* BaPbCl4 (space group P4/mmm): r2SCAN+rVV10 electron effective mass in the ab plane 0.36 m₀, c-axis electron effective mass 0.99 m₀
* Ba6Rh2Te (space group P-31m): r²SCAN Ba-5d N(E_F) per eV per Ba atom 0.63, Rh-4d N(E_F) per eV per Rh atom 0.088, Te-5s N(E_F) per eV per Te atom 0.013, Te-5p N(E_F) per eV per Te atom 0.16
* InPdNi2Sc4 (space group R-3m, No. 166): r²SCAN imaginary part of the dielectric constant due to interband transitions at 0.5 eV 108, imaginary part of the dielectric constant due to interband transitions at 0.75 eV 37, imaginary part of the dielectric constant due to interband transitions at 1 eV 16, imaginary part of the dielectric constant due to interband transitions at 1.25 eV 9.1, imaginary part of the dielectric constant due to interband transitions at 1.5 eV 6.6, imaginary part of the dielectric constant due to interband transitions at 2 eV 11
* Ru2Lu5O12 (space group C2/m, No. 12), (1 1 -1) surface, top layer Lu, then 2 O: r²SCAN surface energy per unit area 1.32 J/m²
* CoAl5 (space group Pmma): r²SCAN enthalpy of formation -0.18 eV per atom
* Ga9Rh2Ba (space group P6/mmm, No. 191): r²SCAN Re ε_r at 633 nm wavelength -8.1, imaginary part of the dielectric constant at a wavelength of 633 nm 41
* indium monoantimonide (space group P3m1, No. 156), iridium replacing indium (Ir(In)), 1/18 substitution: MS0 calculated energy of the lowest unoccupied state relative to the highest occupied state 0.000 eV
* Pt9Mn2Nb (space group P4/mmm, No. 123): r²SCAN electronic density of states N(E_F) with SO coupling 0.73 per eV per atom, SOC-corrected cohesive energy 5.50 eV per atom
* SnZnLa2 (space group Pmm2, No. 25): PBEsol (remark: without LO-TO splitting) top zone-centre optical mode 157 1/cm
* VDy2O5 (space group P21/c, No. 14): r2SCAN+U shifted to the HSE06 gap (remark: 4f levels left out) direct optical absorption onset E_onset at 1 μm⁻¹ 3.14 eV, calculated onset energy in excess of the band gap E_g 0.12 eV, direct optical absorption onset E_onset at 10 μm⁻¹ 5.41 eV, direct optical absorption coefficient α at λ = 589 nm 0.00 per μm, maximum theoretical PV efficiency for a 0.5-micrometer-thick absorber (direct absorption only) 1.9 %
* WNbInN4 (space group P4/nmm, No. 129): r²SCAN V/N 14.2 Å^3/atom
* InRhPt2 (space group P4/mmm, No. 123): r²SCAN imaginary part of the dielectric constant due to interband transitions at 0.5 eV 31, imaginary part of the dielectric constant due to interband transitions at 0.75 eV 37, imaginary part of the dielectric constant due to interband transitions at 1 eV 37, imaginary part of the dielectric constant due to interband transitions at 1.25 eV 34, imaginary part of the dielectric constant due to interband transitions at 1.5 eV 28, imaginary part of the dielectric constant due to interband transitions at 2 eV 25
* Ba2Pd3P (space group Pmm2): r²SCAN (remark: metallic, and in good metals electrons carry most of the heat) κ_el at 300 K from the Wiedemann–Franz relation 9.2 W/(m K), ratio of bulk to shear moduli (K/G) 2.97, longitudinal speed of sound 3.65 km/s, S-wave velocity V_S 1.76 km/s, mean sound velocity v_m 1.98 km/s, Debye temperature 201 K, κ_L,min 0.46 W/(m K)
* Ba3Bi2F12 (space group P1): r²SCAN first-neighbor distance r(Bi–F) 2.10 Å, first-neighbor distance r(Ba–F) 2.59 Å
* AlCo3Ti2 (space group Cmmm, No. 65): SOGGA (remark: doubtful: it includes the strain energy of another functional's geometry) enthalpy of formation -0.50 eV per atom
* Zn2AgBa6 (space group Immm, No. 71): r²SCAN Ba-5d N(E_F) per eV per Ba atom 0.78, Ag-4d N(E_F) per eV per Ag atom 0.021, Zn-3d N(E_F) per eV per Zn atom 0.004
* PtZr2Si (space group Amm2, No. 38): r²SCAN imaginary part of the dielectric constant due to interband transitions at 3 eV 13, imaginary part of the dielectric constant due to interband transitions at 5 eV 11
* ordered K0.75Na0.25H (space group Cmmm, No. 65): r2SCAN shifted to the HSE06 gap zero-frequency electronic refractive index 1.60, high-frequency dielectric constant ε_∞ 2.57, optical constant n at 589 nm 1.65, long-wavelength refractive-index anisotropy 0.002, Δn(589 nm) 0.003, Abbe number (ν_d) 18
* GaFe5 (space group C2/m, No. 12): PBEsol+DMFT at 600 K with a fixed double counting, paramagnetic charge gap of the paramagnetic DMFT solution 0.0 eV, largest single-axis instantaneous local moment from dynamical mean-field theory 2.43 μB, largest long-lived local moment along one axis in paramagnetic DMFT 1.97 μB
* Ga5Cu2Ba (space group C2/m, No. 12): PBEsol V/N 18.3 Å^3/atom
* CrMn15O32 (space group C2/m, No. 12): r2SCAN+U shifted to the HSE06 gap refractive index n in the crystallographic c direction at λ = 589 nm 2.54, refractive index n_b at 589 nm 2.54, refractive index at 589 nm normal to the bc plane 2.56
* BeAg2SiS4 (space group I-4, No. 82): r²SCAN elastic tensor component C11 105 GPa, elastic tensor component C12 63.9 GPa, elastic tensor component C13 62.4 GPa, elastic tensor component C33 86.1 GPa, elastic tensor component C44 24.7 GPa, elastic tensor component C66 37.8 GPa
* Ru2TaZrSi2 (space group Pm, No. 6): r²SCAN shear modulus G 109 GPa, modulus of elasticity in tension 282 GPa, Poisson's ratio ν 0.30, ρ 9.66 g/cm^3, bulk modulus 230 GPa, elastic anisotropy index Aᵁ 0.38
* SbN9 (space group R-3, No. 148), at p = 4 GPa: rVV10 (remark: without LO-TO splitting) top zone-centre optical mode 2124 1/cm